Calculated properties

ZrTi₂N₃ (space group P2/m) by DFT-PBEsol → DOS near E_F (about ±0.4 eV) 0.397 states/eV per atom
Hf₂Ir (space group I4/mcm) by DFT-r2SCAN → DOS near E_F (about ±0.4 eV) 0.840 states/eV per atom
D019 Mg₃Cd by DFT-PBEsol (remark: doubtful: the k-mesh, or the interpolation on it, may be too coarse) → DOS near E_F (about ±0.4 eV) 0.320 states/eV per atom
Fe3Ni2 (space group P4/mmm), Co substituting for Ni (site 2 of 2), 25% Co by optB88-vdW → DOS near E_F (about ±0.4 eV) 0.941 states/eV per atom, spin polarization ratio near the Fermi energy -38.18 %, M_tot per cell 18.83 Bohr magnetons, maximum local spin moment 2.664 Bohr magnetons